DFT results

DFT (r2SCAN) predicts that TiCr5Ga2 [P-4m2, tetragonal] has a unit-cell volume of 99.12 Å³, a number of atoms in the cell of 8 and a volume per atom of 12.39 Å³.

hybrid DFT (HSE06) gives KCuNpS3 [Cmcm, orthorhombic] a unit-cell volume of 577.7 Å³ and a number of atoms in the cell of 24.

hybrid DFT (HSE06) predicts that Au9InSb2 [P-3m1, trigonal] has a unit-cell volume (12 atoms) of 229.7 Å³.

r²SCAN+rVV10+SOC gives Mo2Al2C [P63/mmc, hexagonal] a unit-cell volume of 144.1 Å³, a number of atoms in the cell of 10 and a volume per atom of 14.41 Å³.

r²SCAN+D3(BJ)-ATM predicts that ZrTiPd [P4/mmm, tetragonal] has a unit-cell volume (Z = 2) of 107.0 Å³.

r²SCAN+rVV10 predicts that Ta3As2Te2 [R3m, rhombohedral] has a unit-cell volume (hexagonal axes, 21 atoms) of 445.8 Å³.

DFT (r2SCAN) gives Cd5S4Se [Imm2, orthorhombic] a unit-cell volume of 522.1 Å³ and a number of formula units Z of 2.

DFT (PBEsol) predicts that Ca2HfTiO6 [I4/m, tetragonal] has a unit-cell volume of 237.8 Å³, a number of formula units Z of 2 and a volume per atom of 11.89 Å³.

MACE-MPA-0 (machine-learned potential) predicts that Ba2CuO2Cl2 [I4/mmm, tetragonal] has a unit-cell volume of 303.5 Å³, a number of formula units Z of 2 and a volume per atom of 21.68 Å³.

DFT (r2SCAN) predicts that Rb2GaAlSn4 [P21, monoclinic] has a unit-cell volume (16 atoms) of 490.1 Å³ and a volume per atom of 30.63 Å³.

DFT (LDA) predicts that cubic SrTiO3 [Pm-3m] has a unit-cell volume of 57.67 Å³ and a number of atoms in the cell of 5.

r²SCAN+D3 predicts that Tl2Hg3Te4 [C2/c, monoclinic] has a unit-cell volume of 1172 Å³ and a number of formula units Z of 4.

LAK predicts that Sr2HfZrO6 [P4/mmm, tetragonal] has a unit-cell volume of 143.2 Å³ and a number of formula units Z of 1.

DFT (r2SCAN) predicts that SrUON2 [P4/mmm] has a unit-cell volume (Z = 1) of 77.80 Å³ and a volume per atom of 15.56 Å³.

DFT (PBE) predicts that Na2MnAsCl [P4/nmm, tetragonal] has a unit-cell volume of 216.9 Å³ and a number of atoms in the cell of 10.

PBE+U gives CuCoV2O7 [C2, monoclinic] a unit-cell volume of 613.8 Å³, a number of atoms in the cell of 44 and a volume per atom of 13.95 Å³.